[HSE06 hybrid DFT] chalcopyrite AgAlS2 (space group I-42d): volume of the conventional unit cell (16 atoms) = 342.7 Å³, volume per atom = 21.42 Å³
[r2SCANh] TlAgZn14S16 (space group P-4m2): unit cell volume = 648.6 Å³, number of formula units Z = 1, volume per atom = 20.27 Å³
[HSE06 hybrid DFT] CaBiSe3 (space group C2/m): cell volume (20 atoms) = 629.5 Å³
[TM] Pt2CuAl (space group P4/mmm): cell volume V = 54.30 Å³, number of formula units Z = 1
[HSE06 hybrid DFT] InV2O6 (space group C2/m): volume of the unit cell = 206.6 Å³, number of formula units Z = 2, volume per atom = 11.48 Å³
[BEEF-vdW] L12 YPt3 (space group Pm-3m): volume of the conventional unit cell = 71.60 Å³, number of formula units Z = 1, volume per atom = 17.90 Å³
[r2SCAN+SOC] NbRuAl (space group Cmcm): conventional cell volume (12 atoms) = 189.4 Å³
[r2SCAN meta-GGA] Sc4CuC2Bi (space group P-6m2): cell volume (8 atoms) = 138.9 Å³
[DFT (PBEsol)] AgGa (space group R-3m): volume of the unit cell (hexagonal axes) = 99.41 Å³, number of formula units Z = 3
[MS-PBEl] NbNi2 (space group I4/mmm): conventional cell volume = 77.70 Å³, number of atoms in the cell = 6
[PET-OMat-S (machine-learned potential)] Pt2Ni2Si3Ge (space group I4mm): cell volume V = 219.3 Å³, number of atoms in the cell = 16, volume per atom = 13.71 Å³
[SevenNet-l3i5 (machine-learned potential)] Co4PdPt5Ni2 (space group P1): conventional cell volume = 161.9 Å³, number of formula units Z = 1, volume per atom = 13.50 Å³
[r2SCAN meta-GGA] Pd2CuH2 (space group I4/mmm): volume of the conventional unit cell (10 atoms) = 94.10 Å³
[MACE-MPA-0 (machine-learned potential)] PtCd2In (space group P4/mmm): unit-cell volume (4 atoms) = 78.86 Å³
[r2SCAN meta-GGA] KLaSe2 (space group R-3m): cell volume V (hexagonal axes, Z = 3) = 389.3 Å³
[r2SCAN+rVV10] La4NiGa3 (space group Pmm2): volume of the unit cell (8 atoms) = 208.1 Å³